DFT results

Formula; Space group; Method; Remark; Result
orthorhombic AlScSr3N4; Pnna; r²SCAN+rVV10; -; "cell volume 601.9 Å³; number of atoms in the cell 36"
cubic BiCa3P; Pm-3m; HSE; -; "cell volume 158.4 Å³; number of formula units Z 1"
trigonal Tl2Pd; P-3m1; r²SCAN; -; cell volume (Z = 1) 76.14 Å³
rhombohedral Zn2AuBa; R3m; r²SCAN; -; cell volume (hexagonal axes, 12 atoms) 303.4 Å³
Y3NiZn2Al3; P-62m; MACE-MPA-0 (machine-learned potential); -; "cell volume 178.8 Å³; number of formula units Z 1; volume per atom 19.86 Å³"
tetragonal Ga3NiSr; I4mm; GGA-PBEsol; -; cell volume (Z = 2) 187.3 Å³
rock-salt BaSe; Fm-3m; MACE-MPA-0 (machine-learned potential); -; "cell volume 296.6 Å³; number of atoms in the cell 8"
Li2MgPb; F-43m; r²SCAN; -; "cell volume 323.7 Å³; number of atoms in the cell 16; volume per atom 20.23 Å³"
rhombohedral CoMoV3Ti3; R-3; r²SCAN; -; cell volume (hexagonal axes, Z = 6) 687.7 Å³
tetragonal Ni2EuP2; I4/mmm; r²SCAN; -; "cell volume 146.3 Å³; number of atoms in the cell 10; volume per atom 14.63 Å³"
Sr2TiSnO6; Amm2; GGA-PBEsol; -; "cell volume 253.3 Å³; number of formula units Z 2"
tetragonal Zn2Rh2Y; P4/mbm; r²SCAN; -; "cell volume 159.7 Å³; number of formula units Z 2; volume per atom 15.97 Å³"
Ta7Ni6; R-3m; GGA-PBEsol; -; cell volume (hexagonal axes, Z = 3) 548.1 Å³
monoclinic OsSeI; P21/c; optB86b-vdW; -; "cell volume 272.2 Å³; number of atoms in the cell 12"
monoclinic Pd2Mn; C2/m; r²SCAN; -; "cell volume 179.4 Å³; number of formula units Z 4"
rhombohedral NbVCP; R3m; GGA-PBEsol; -; "cell volume (hexagonal axes) 147.2 Å³; number of formula units Z 3; volume per atom 12.26 Å³"
LiAg3Au3; Cmmm; r²SCAN; -; cell volume (28 atoms) 469.8 Å³
chalcopyrite GaAgS2; -; PET-MAD-S 1.6 (machine-learned potential); -; "cell volume (16 atoms) 344.7 Å³; volume per atom 21.54 Å³"
monoclinic WGe2SiO8; C2/m; r²SCAN; -; "cell volume 226.0 Å³; number of atoms in the cell 24"
orthorhombic Mn2WB4; Immm; r²SCAN; doubtful; "cell volume 119.7 Å³; number of atoms in the cell 14"
monoclinic AlGa2Fe6; C2/m; r²SCAN; -; cell volume (36 atoms) 450.0 Å³
monoclinic C14H24Si2; C2/m; r²SCAN+D3(BJ); -; "cell volume 760.3 Å³; number of formula units Z 2; volume per atom 9.503 Å³"
rhombohedral Al7PAs4Sb2; R3m; PET-MAD-S 1.6 (machine-learned potential); -; cell volume (hexagonal axes, 42 atoms) 1023 Å³
MgZn3O4; Pmm2; GGA-PBE; -; "cell volume 98.66 Å³; number of atoms in the cell 8"